Calculated properties

* Sc2Cu3Ag (P4mm): DFT (r2SCAN) energy above hull 19 meV/atom, cohesive energy 4.01 eV/atom, states at Fermi level 0.35 per eV per atom, unenhanced Sommerfeld coefficient 4.98 mJ/(mol K²), density 6.81 g/cm³
* Ni13In9 with lead occupying 2 out of 9 indium sites: DFT (r2SCAN) volume change on forming from the elements -15.1 %, heat of formation -0.0605 eV/atom, energy above competing phases 0.081 eV/atom
* La3PI3 (I4132): r2SCAN+rVV10, harmonic ratio of the lowest phonon gap's upper edge to its lower (1 if there is no gap) by r2SCAN 1.84, zero-point energy by r2SCAN 21.8 meV per atom, vibrational entropy at 298 K by r2SCAN 305.2 J/(mol K)
* Ba2Ni(OH)6 (No. 14): r2SCAN+U isochoric heat capacity (50 K) 50 J/(mol K), isochoric heat capacity (100 K) 114 J/(mol K), isochoric heat capacity (200 K) 196 J/(mol K), isochoric heat capacity (298 K) 243 J/(mol K), isochoric heat capacity (600 K) 297 J/(mol K), isochoric heat capacity (1000 K) 321 J/(mol K)
* glassy HfO2–Sc2O3–ZrO2 (61.7 mol% HfO2, 14.3 mol% Sc2O3, 24 mol% ZrO2): r2SCAN+rVV10 (remark: a learned potential made the glass) vibrational entropy at 300 K 2.33 k_B per atom, zero-point energy 67.9 meV/atom
* MnFeSe4 (No. 12): r2SCAN+rVV10 energy above hull 58 meV/atom, cohesive energy 3.65 eV/atom, states at Fermi level 0.30 per eV per atom, unenhanced Sommerfeld coefficient 4.26 mJ/(mol K²), density 5.86 g/cm³
* W3Ti (No. 223): DFT (r2SCAN) lowest optical phonon at the zone centre (negative if imaginary) 88.22 cm⁻¹, mean linear thermal expansion coefficient at 300 K 5.321 10⁻⁶/K, mean Grüneisen parameter at 300 K 1.657, heat capacity at constant pressure at 300 K 97.04 J/(mol K), entropy at 298.15 K 134.84 J/(mol K)
* Co4Rh (No. 87), pressure: 16 GPa: PBEsol+DMFT electronic heat capacity coefficient γ 41.710 mJ/(mol K²)